monoclinic La4N2Te2S [C2/m], holes by r2SCAN with spin–orbit coupling (remark: The undoped crystal's own electrons and holes change the coefficient by 10 μV/K or more up to 10¹⁹ per cm³ at 900 K, and the second set's often at heavier doping and lower temperature too. Those values hang on the gap, and on giving electrons and holes the same relaxation time. r2SCAN usually makes a gap too narrow. HSE06 gives these bands a gap of 1.10 eV) -> thermoelectric power at 600 K and a carrier density of 1e+18 cm⁻³ 576 μV K⁻¹, thermoelectric power at 600 K and a carrier density of 1e+19 cm⁻³ 383 μV K⁻¹, thermoelectric power at 600 K and a carrier density of 1e+20 cm⁻³ 202 μV K⁻¹, thermoelectric power at 600 K and a carrier density of 1e+21 cm⁻³ 78 μV K⁻¹
tetragonal Ca2IrCu3Sn4 [P-4m2] by r²SCAN -> hyperbolic window width 0.00 eV, mean imaginary dielectric constant ε₂ due to interband transitions at wavelengths of 800 to 2500 nm 36